DFT results

formula & space group & method & result \\
\hline
C8H8I2NO2Rh & P-1 & r2SCAN+rVV10 & conventional cell volume (Z = 2) 619.1 Å³ \\
SrPdCuGe2 & I-4m2 & optB88-vdW & unit cell volume 196.3 Å³; number of atoms in the cell 10 \\
ullmannite-type IrBiTe & - & DFT (PBE) & unit-cell volume 288.7 Å³; number of formula units Z 4 \\
KNaTiO3 (potassium sodium titanium oxide) & C2/c & DFT (r2SCAN) & unit cell volume (Z = 4) 341.5 Å³; volume per atom 14.23 Å³ \\
Ba-Pt-Ga-Pb compound Ba2Pt2Ga3Pb & P1 & PET-OMAD-S (machine-learned potential) & unit cell volume 193.6 Å³; number of formula units Z 1; volume per atom 24.19 Å³ \\
MnHAsO4 & P2_1/m & r2SCAN+U & unit cell volume 129.2 Å³; number of atoms in the cell 14; volume per atom 9.230 Å³ \\
NbLi2NaSi4O12 & C2 & DFT (r2SCAN) & cell volume V (40 atoms) 454.0 Å³ \\
Hf5Pd3 & P4/mmm & BEEF-vdW & cell volume V 155.6 Å³; number of atoms in the cell 8; volume per atom 19.45 Å³ \\
Mo-Zn-Al compound MoZnAl2 & I-4m2 & PET-OMat-S (machine-learned potential) & unit cell volume (8 atoms) 118.6 Å³; volume per atom 14.82 Å³ \\
TiIn2 & I4/mmm & DFT (r2SCAN) & cell volume (6 atoms) 126.6 Å³ \\
Ti8AsP3Sb4 & I4/mmm & DFT (r2SCAN) & volume of the conventional unit cell 609.5 Å³; number of formula units Z 2 \\
Ti3Te (titanium telluride) & Pm-3n & PET-OMAD-S (machine-learned potential) & unit-cell volume 135.3 Å³; number of formula units Z 2 \\
Cd2Hg6Se3STe4 & Pm & PET-OMat-S (machine-learned potential) & cell volume 529.8 Å³; number of formula units Z 1 \\
Ni-Ga-Al compound Ni2Ga2Al & P-3m1 & DFT (PBEsol) & unit-cell volume 67.19 Å³; number of formula units Z 1 \\
GeCP2H5I3 & Amm2 & DFT (PBE) & unit cell volume (Z = 2) 670.8 Å³ \\
O3-NaScO2 & R-3m & MACE-MPA-0 (machine-learned potential) & unit-cell volume (hexagonal axes, 12 atoms) 145.8 Å³ \\
AuSr2O2Br & R-3m & BEEF-vdW & unit cell volume (hexagonal axes, Z = 3) 440.0 Å³; volume per atom 24.45 Å³ \\
Ru-Pd-In compound RuPd2In3 & P4/mmm & DFT (r2SCAN) & volume of the conventional unit cell 102.4 Å³; number of atoms in the cell 6 \\
LaY2Ag4Sn4 & Immm & DFT (r2SCAN) & unit cell volume 525.8 Å³; number of atoms in the cell 22 \\
SrLaPd2P2 (strontium lanthanum palladium phosphide) & P-3m1 & DFT (r2SCAN) & cell volume (6 atoms) 129.6 Å³ \\
UHf2O6 & C2/m & MACE-MPA-0 (machine-learned potential) & volume of the unit cell 259.9 Å³; number of formula units Z 2; volume per atom 14.44 Å³ \\
AgCuO (silver copper oxide) & Cmme & MACE-MPA-0 (machine-learned potential) & unit-cell volume (Z = 4) 189.2 Å³ \\
GeSi2 & C2/m & DFT (r2SCAN) & volume of the conventional unit cell 502.9 Å³; number of formula units Z 8 \\
Sc4GeSe2Te & P2/m & hybrid DFT (HSE06) & unit-cell volume (Z = 1) 173.6 Å³ \\